rock-salt HgTe in Fm-3m, (210) surface, ending in HgTe over HgTe by r2SCAN+rVV10 => scalar surface stress ½ Tr f (positive if tensile) 0.1 N/m
sodium manganese vanadium selenide Na2Mn2VSe6 in No. 12 by r²SCAN => modulus of the manganese nuclear quadrupole coupling e²Qq/h 6.64 MHz, frequency of the uppermost Mn NQR line 1.94 MHz, zz component of the V electric-field-gradient tensor in its principal axis system -2.11 ×10²¹ V/m², (Vxx − Vyy)/Vzz at the V site 0.82, modulus of the vanadium nuclear quadrupole coupling e²Qq/h 2.65 MHz, frequency of the uppermost V NQR line 0.528 MHz